DFT results

Pr2MgCu2Ag4 [C2/m] by a learned potential, at 300 K with vibrations, on a structure that the potential relaxed and DFT didn't → volume at 300 K from a machine-learned potential including vibrational effects 19.65 Å^3/atom
cubic LaNiSi [P213, No. 198] by a learned potential, at 300 K with vibrations, on a structure that the potential relaxed and DFT didn't → volume at 300 K from a machine-learned potential including vibrational effects 20.03 Å^3/atom
cubic InIr2Lu [Fm-3m, No. 225] by a learned potential, at 300 K with vibrations, on a structure that the potential relaxed and DFT didn't → volume at 300 K from a machine-learned potential including vibrational effects 17.40 Å^3/atom
cubic Ba2La2Sb3 [I213, No. 199] by a learned potential, at 300 K with vibrations, on a structure that the potential relaxed and DFT didn't → volume at 300 K from a machine-learned potential including vibrational effects 35.47 Å^3/atom